Simulation summary

According to r²SCAN+rVV10 shifted to the HSE06 gap, Cs2K2HgSb2 (R-3m) has a refractive index at 589 nm (across c) of 2.54 and a refractive index at 589 nm (along c) of 4.53.